DFT results

## Cu3(BO3)2 (P-1)
r2SCAN+U+rVV10 results
cell volume V (11 atoms): 109.2 Å³

## hexagonal La2O3 (P-3m1)
vdW-DF3-opt2 results
volume of the unit cell: 81.67 Å³
number of atoms in the cell: 5

## triclinic LiNa3O2 (P-1)
LAK results
volume of the conventional unit cell: 156.7 Å³
number of atoms in the cell: 12
volume per atom: 13.06 Å³

## hexagonal Ni13Y3B2 (P6/mmm)
r²SCAN results
unit cell volume (18 atoms): 225.5 Å³

## tetragonal Ta3B2 (P4/mbm)
rev-vdW-DF2 results
unit cell volume: 125.8 Å³
number of atoms in the cell: 10

## cubic Hf3S4 (Pm-3m)
r²SCAN results
cell volume V (7 atoms): 133.0 Å³

## LaPd2Sn2 (C2/m)
r²SCAN results
unit cell volume (Z = 2): 231.2 Å³

## tetragonal AgRu2Mo (P4/mmm)
MACE-MPA-0 (machine-learned potential) results
unit cell volume (Z = 1): 61.46 Å³

## trigonal AlGa3P2Sb2 (P3m1)
HISS results
cell volume: 192.4 Å³
number of atoms in the cell: 8

## tetragonal VMg30YO32 (P4/mmm)
r2SCAN+U results
volume of the conventional unit cell: 618.2 Å³
number of formula units Z: 1
volume per atom: 9.660 Å³

## Ge2Si5C5 (P3m1)
GFN1-xTB (tight binding) results
remark: doubtful: it relaxed to a cell whose proportions differ from the given one's by over 8%
unit cell volume (12 atoms): 165.1 Å³
volume per atom: 13.75 Å³

## hcp La
GGA-PBEsol results
volume of the conventional unit cell (2 atoms): 69.18 Å³